With LDA, we obtain for Mg7SeSTe5 in Cm a unit cell volume (28 atoms) of 829.0 Å³. Calculations on In<sub>3</sub>Mg<sub>2</sub>Sc<sub>3</sub> in Immm with r2SCAN yield a cell volume V (16 atoms) of 359.2 Å³ and a volume per atom of 22.45 Å³. With HSE06+D3(BJ), we obtain for NbPt<sub>3</sub>S<sub>3</sub>Se<sub>5</sub> in P3m1 a volume of the unit cell of 227.8 Å³ and a number of formula units Z of 1. Calculations on Cd<sub>5</sub>S<sub>3</sub>SeTe in R3m with r²SCAN+D3(BJ)-ATM yield a cell volume (hexagonal axes) of 825.5 Å³ and a number of atoms in the cell of 30. Calculations on V$_2$GaC in P6$_3$/mmc with LDA yield a unit cell volume of 90.66 Å³, a number of atoms in the cell of 8 and a volume per atom of 11.33 Å³. With optB88-vdW, we obtain for Mg<sub>3</sub>N<sub>4</sub>SiSr in I4<sub>1</sub>/a a conventional cell volume (Z = 16) of 1819 Å³. With PET-OMAD-S (machine-learned potential), we obtain for Sr2ZnN2 in I4/mmm a cell volume V (10 atoms) of 185.2 Å³. Calculations on half-Heusler GeInLi with r2SCAN yield a unit cell volume of 252.2 Å³ and a number of formula units Z of 4. With r2SCAN, we obtain for Ca<sub>3</sub>O<sub>12</sub>W<sub>2</sub>Zn<sub>3</sub> in Ia-3d a unit cell volume (Z = 8) of 1965 Å³. With PBEsol, we obtain for Au<sub>2</sub>In<sub>3</sub>Ni in P3m1 a cell volume V (6 atoms) of 121.3 Å³. Calculations on AlK<sub>3</sub>Na<sub>2</sub>O<sub>4</sub> in P1 with r2SCAN yield a conventional cell volume (Z = 1) of 162.4 Å³. With r2SCAN, we obtain for F<sub>6</sub>K<sub>2</sub>LaNa in I4/m a cell volume of 355.5 Å³ and a number of atoms in the cell of 20. With rVV10, we obtain for Hf<sub>3</sub>Se<sub>2</sub> in I4/mmm a unit cell volume (Z = 2) of 220.1 Å³. With PBEsol, we obtain for MoW<sub>2</sub> in I4/mmm a cell volume of 93.35 Å³ and a number of atoms in the cell of 6. With r2SCAN, we obtain for MnPt<sub>5</sub> in Cmmm a volume of the unit cell (Z = 2) of 181.2 Å³. Calculations on BaCuGe<sub>2</sub>Ru in I-4m2 with LDA yield a unit cell volume of 200.2 Å³ and a number of formula units Z of 2. Calculations on perovskite KCoF3 in Pm-3m with PBE0 yield a cell volume V of 68.05 Å³ and a number of formula units Z of 1. With MACE-MPA-0 (machine-learned potential), we obtain for HfNb<sub>3</sub>O<sub>8</sub> in R-3m a unit-cell volume (hexagonal axes) of 387.4 Å³, a number of atoms in the cell of 36 and a volume per atom of 10.76 Å³. With r²SCAN+SOC, we obtain for Si<sub>4</sub>TaTi<sub>2</sub>W<sub>4</sub>Zr in Amm2 a volume of the unit cell (24 atoms) of 365.5 Å³ and a volume per atom of 15.23 Å³. Calculations on Ge<sub>9</sub>PbSn<sub>2</sub> in P3m1 with optB88-vdW yield a volume of the unit cell of 334.1 Å³, a number of atoms in the cell of 12 and a volume per atom of 27.84 Å³. With r²SCAN+rVV10, we obtain for STeZn<sub>2</sub> in I-42d a unit cell volume (16 atoms) of 373.9 Å³ and a volume per atom of 23.37 Å³. With PBEsol, we obtain for CoPd<sub>5</sub>Pt<sub>2</sub> in I4/mmm a unit cell volume of 227.7 Å³, a number of atoms in the cell of 16 and a volume per atom of 14.23 Å³. With rev-vdW-DF2, we obtain for KN<sub>2</sub>W in P4/nmm a volume of the conventional unit cell of 130.0 Å³ and a number of formula units Z of 2. With r2SCAN, we obtain for HfMo8 in I4/mmm a cell volume V (18 atoms) of 290.4 Å³.